Q: What does DFT (PBEsol) give for Na2CO3 in P21/m?
A: The average Na-site bond length (3 nearest neighbors) is 2.346 Å.